DFT results

r2SCAN predicts that MnVS2 (P63mc) has a net magnetic moment of 0.00 μB per formula unit.
r2SCAN predicts that Mn₆Ta₃Zr₂Hf (Cmmm, No. 65) (remark: another spin order may be lower) has a net magnetic moment of 1.64 μB per formula unit.
r2SCAN predicts that Lu₂₄Sr₁₁BaO₄₈ (Imm2, No. 44) has a net magnetic moment of 0.00 μB per formula unit.
HSE06+D3 predicts that TiCu₄S₄ (I-42m, No. 121) has a net magnetic moment of 0.00 μB per formula unit.
r2SCAN predicts that cubic perovskite RuBaO₃ has a net magnetic moment of 2.19 μB per formula unit.
r2SCAN predicts that TlFeB2O6 (R-3) (remark: not the ground state) has a net magnetic moment of 5.0 μB per formula unit.
LDA (VWN) gives RuCoV₂ (P4/mmm, No. 123) (remark: another spin order may be lower) a net magnetic moment of 2.29 μB per formula unit.
r2SCAN+rVV10 predicts that Rb2CuHgCl6 (I4/mmm) has a net magnetic moment of 0.00 μB per formula unit.
r2SCAN+rVV10 predicts that InNaI₄ (I-4, No. 82) has a net magnetic moment of 0.00 μB per formula unit.
r2SCAN predicts that GaAgCoLa₂ (P4/mmm, No. 123) has a net magnetic moment of 0.00 μB per formula unit.
r2SCAN gives Ni₃Ho₃C₂ (Imm2, No. 44) (remark: 4f moments left out) a net magnetic moment of 0.00 μB per formula unit.
r2SCAN predicts that FeMnSi (Pnma, No. 62) has a net magnetic moment of 5.0 μB per formula unit.
r2SCAN predicts that NiBa₃Te₄ (P2₁/c, No. 14) has a net magnetic moment of 0.00 μB per formula unit.
r2SCAN gives LaF₃ (Pnma, No. 62) a net magnetic moment of 0.00 μB per formula unit.
r2SCANh predicts that NbLu₁₂Sb₃O₂₈ (C2/m, No. 12) has a net magnetic moment of 0.00 μB per formula unit.
r2SCAN+U gives CuMnO2 (C2/c) a net magnetic moment of 0.00 μB per formula unit.
vdW-DF-cx predicts that Fe2Co3Ni3 (P-4m2) (remark: another spin order may be lower) has a net magnetic moment of 11.66 μB per formula unit.
PBEsol predicts that Ag₃CrTe₄ (P-43m, No. 215) (remark: another spin order may be lower) has a net magnetic moment of 1.11 μB per formula unit.
r2SCAN gives VPdSe₄ (P-3m1, No. 164) (remark: the magnetic order is undecided) a net magnetic moment of 1.21 μB per formula unit.
r2SCAN gives Pt₃Ce₃Sb₄ (I-43d, No. 220) a net magnetic moment of 0.00 μB per formula unit.
r2SCAN+U predicts that melilite-type CoSr₂Ge₂O₇ (remark: the magnetic order is undecided) has a net magnetic moment of 0.00 μB per formula unit.
MS-B86bl predicts that RhNiAl (P3m1) (remark: doubtful; another spin order may be lower) has a net magnetic moment of 0.64 μB per formula unit.
rev-vdW-DF2 predicts that Ni2Fe3 (Immm) has a net magnetic moment of 8.62 μB per formula unit.
r2SCAN predicts that CaBaF₅ (Pmmm, No. 47) has a net magnetic moment of 1.00 μB per formula unit.